Calculated properties

Formula  Space group  System  Method  Remark  Result
As1 O6 Pb1 V1  P312  neutral O vacancy (Vac_O), 27 atoms per supercell  PBEsol+DMFT  -  largest long-lived d-shell local moment in the paramagnetic state 0.992 μ_B; largest instantaneous d-electron local moment 1.597 μ_B
Bi16 Ca16 Mg7 Ti1  P1  -  HSE  -  calculated bandgap 0.73 eV
Ni8 Pt8 Sc6 Si7  Fm-3m  -  r²SCAN  -  mass density 10.15 g cm⁻³; E_coh per atom 5.71 eV atom⁻¹; density of states at the Fermi level 0.568 per eV per atom
CaPd2Al3  Cmcm  -  r²SCAN  -  unscreened free-carrier plasma energy ħω_p 4.44 eV; lowest unscreened intraband plasma energy over electric-field directions 3.73 eV; lowest plasmon energy ħω_pl 13.55 eV; quasi-static Q_LSPR (−ε1/ε2) at 633 nm 0.19; solar absorptance of an opaque sample 41 %; T_lum (film thickness 10 nm) 33 %
Rb3AgMg4Sb4  I4mm  -  HISS  -  electron effective mass 0.37 mₑ
SiH on SnS2  -  -  HSE06 with r²SCAN's spin-orbit shift  unreliable, as it has next to no gap  calculated band gap Eg of SnS2 2.46 eV; calculated band gap Eg of SiH 2.91 eV
Al4 Au3 La2 Zr1  P-4m2  -  r²SCAN  -  unscreened free-carrier plasma energy ħω_p 3.13 eV; lowest unscreened intraband plasma energy over electric-field directions 1.71 eV; lowest plasmon energy ħω_pl 13.43 eV; quasi-static Q_LSPR (−ε1/ε2) at 633 nm 0.27; solar absorptance of an opaque sample 41 %; T_lum (film thickness 10 nm) 29 %
InAsTe3  R3m  -  r²SCAN+rVV10  -  elongation of the Wulff polyhedron 1
C5 Si4 Sn1  P3m1  -  r²SCAN  -  atomic volume 11.4 Å³/atom
Sc6SeS3  P21/m  -  r²SCAN  -  Vzz at the Se nucleus 6.02 ×10²¹ V/m²; asymmetry parameter of the electric field gradient at Se 0.55
Ca2 F2 Te1  I4/mmm  temp. 300 K  r²SCAN  -  lattice thermal conductivity along the a axis 4.5 W m⁻¹ K⁻¹; b-direction phonon thermal conductivity kph 4.5 W m⁻¹ K⁻¹; LTC along the c-axis 3.0 W m⁻¹ K⁻¹
Ba1 O5 Zn4  P1  without spin polarization  r²SCAN  -  mass density 5.64 g cm⁻³; E_coh per atom 4.03 eV atom⁻¹